Simulation summary

half-Heusler CoTiAs by r2SCAN → electron Frohlich coupling 0.597, electron polaron binding 27 meV, electron polaron mass 2.8 m_e, mean longitudinal polar phonon 45 meV
Tl3NaSe2 in C2/m by r²SCAN+rVV10 → mean Bader charge (Na) 0.83 e, mean Bader charge (Tl) 0.42 e, mean Bader charge (Se) -1.05 e
strontium zinc oxysulfide (SrZnOS) in Pnma by r2SCAN → r2SCAN gap without the coupling 3.09 eV
BeAl2Ge2As4 in C2 by r²SCAN+rVV10 → formation energy -0.4 eV per atom